Simulation summary

PtP₂O₆ [Pmna] was studied in DFT (r2SCAN), where its modulus of rigidity (G) equals 21.6 GPa, its Young's modulus of elasticity equals 54.4 GPa, its Poisson coefficient equals 0.26, its mass per unit volume equals 4.79 g/cm3, its incompressibility K equals 29.7 GPa and its universal anisotropy index (5G_V/GR + KV/KR − 6) equals 2.8.
TiAlN₂(001) [P4/mmm] [rock salt (100)] on Cu₃Al(021) [Pmmn] was studied in r²SCAN+rVV10, where its work of separation per unit area equals 2.20 J/m2, its smallest cross-interface atomic separation equals 2.12 angstrom and its junction contact potential equals -3.08 eV.